DFT results

| Formula | Symmetry | Case | Functional | Remark | Result |
|---|---|---|---|---|---|
| Sn3Br2I4 | P-3m1 | at 4 GPa | r2SCAN+rVV10 | - | volume per atom 33.2 Å^3/atom |
| molybdenum platinum carbide Mo2PtC | P-3m1 | - | r2SCAN meta-GGA | - | ε′(633 nm) -10; imaginary dielectric function ε_2(633 nm) 25 |
| potassium iron bromide KFeBr3 | Pnma | - | r2SCAN+U+rVV10 | - | bulk modulus K 25 GPa |
| SiC(110) [F-43m] deposited on Cu2O(110) | - | - | r2SCAN+rVV10 | - | minimum distance across the interface d_min 1.71 angstrom |
| baddeleyite (zirconium oxide) | - | pair made of aluminum replacing zirconium and gallium replacing zirconium (Al_Zr–Ga_Zr) | PBE0 | the host may rearrange around Al_Zr–Ga_Zr(+2); the host may rearrange around Al_Zr–Ga_Zr(+1) | (2+/+) CTL above the VBM 0.80 eV |
| C7H4Cl4FGaO | P2_1/m | - | r2SCAN+rVV10 | - | m_e* 3.90 m_e |
| Y3GaTe6 | Cmc21 | - | r2SCAN+rVV10 | - | elastic tensor component C44 15.2 GPa; elastic tensor component C55 19.9 GPa; elastic tensor component C66 19.3 GPa |
| Ba2N2I | C2/c | - | r2SCAN meta-GGA | - | wavenumber of the lowest-lying optical phonon at the Brillouin zone centre (negative if imaginary) 54.82 cm^-1 |